First-principles data

With DFT-r2SCAN, we obtain for LaYPdCu intermetallic (F-43m) a unit cell volume (16 atoms) of 366.9 Å³. Calculations on InBiS$_{2}$ (indium bismuth sulfide) (C2/m) with DFT-r2SCAN yield a cell volume V (16 atoms) of 417.1 Å³. With DFT-r2SCAN, we obtain for Sr4Ca5La (P4/mmm) a unit-cell volume of 478.9 Å³, a number of atoms in the cell of 10 and a volume per atom of 47.89 Å³. With DFT-r2SCAN, we obtain for NaGaH$_{4}$ (sodium gallium hydride) (Cmcm) a volume of the conventional unit cell (Z = 4) of 312.0 Å³. Calculations on high cristobalite (SiO$_{2}$) with DFT-r2SCAN yield a unit cell volume of 405.7 Å³ and a number of formula units Z of 8. Calculations on Cd$_{4}$ZnHgTe$_{6}$ (cadmium zinc mercury telluride) (Pm) with Stillinger-Weber (force field) yield a unit cell volume of 395.2 Å³, a number of atoms in the cell of 12 and a volume per atom of 32.93 Å³. With DFT-r2SCAN, we obtain for hexagonal LaN$_2$Sc (P6$_3$/mmc, hexagonal) a volume of the unit cell (8 atoms) of 114.6 Å³ and a volume per atom of 14.33 Å³. Calculations on A-type Y$_{2}$O$_{3}$ (P-3m1) with DFT-r2SCAN yield a unit cell volume (Z = 1) of 67.71 Å³. Calculations on FeBr$_{3}$ (iron bromide) (R-3) with r2SCAN+U yield a unit cell volume (hexagonal axes, 24 atoms) of 704.9 Å³. Calculations on CdZn$_{3}$Se$_{3}$Te (Pmm2) with HISS yield a cell volume of 204.0 Å³, a number of atoms in the cell of 8 and a volume per atom of 25.49 Å³. Calculations on La2Ni2In (Cmmm) with DFT-r2SCAN yield a cell volume V (10 atoms) of 231.2 Å³ and a volume per atom of 23.12 Å³. With DFT-PBEsol, we obtain for In2Ga2AsP3 (P3m1) a unit cell volume (8 atoms) of 186.7 Å³. With DFT-r2SCAN, we obtain for ScCoGa$_{4}$Ge (scandium cobalt gallium germanide) (P4/mmm) a unit cell volume of 111.8 Å³ and a number of atoms in the cell of 7. Calculations on CdI2-type VCl2 (P-3m1) with BLYP (remark: it relaxed far from the starting structure) yield a unit cell volume of 132.4 Å³ and a number of formula units Z of 1. Calculations on YbSbO$_{4}$ (I4$_{1}$/amd) with PET-OMat-S (machine-learned potential) yield a volume of the unit cell of 347.3 Å³ and a number of atoms in the cell of 24. Calculations on Lu$_{3}$B$_{2}$C$_{3}$ (Cmcm) with DFT-r2SCAN yield a volume of the unit cell (Z = 4) of 407.0 Å³ and a volume per atom of 12.72 Å³. Calculations on WMoO$_{6}$ (tungsten molybdenum oxide) (Amm2) with DFT-r2SCAN yield a volume of the conventional unit cell of 225.6 Å³, a number of formula units Z of 2 and a volume per atom of 14.10 Å³. With HSEsol, we obtain for Li$_{3}$TaSe$_{3}$S (Cm) a unit cell volume of 377.6 Å³ and a number of atoms in the cell of 16. Calculations on RbAgCuBr6 (Cm) with r2SCAN+rVV10 yield a conventional cell volume (Z = 2) of 525.6 Å³. With DFT-r2SCAN, we obtain for Chevrel-phase HgMo$_{6}$S$_{8}$ a unit cell volume (hexagonal axes) of 842.0 Å³ and a number of formula units Z of 3. With DFT-r2SCAN, we obtain for Ga$_{7}$Sb(BF$_{4}$)$_{8}$ (I-42m) a unit cell volume of 1527 Å³ and a number of formula units Z of 2. With r2SCAN+rVV10, we obtain for Ba(C$_{2}$H$_{2}$O$_{4}$)(C$_{2}$O$_{4}$)·2H$_{2}$O (C2/c) a cell volume V (Z = 4) of 837.5 Å³. With DFT-PBEsol, we obtain for Y$_{2}$FeAu intermetallic (P4/mmm) a cell volume V (Z = 1) of 81.08 Å³. Calculations on W$_{3}$TiV$_{2}$C$_{6}$ (tungsten titanium vanadium carbide) (P3m1) with DFT-r2SCAN yield a volume of the conventional unit cell (Z = 1) of 118.4 Å³.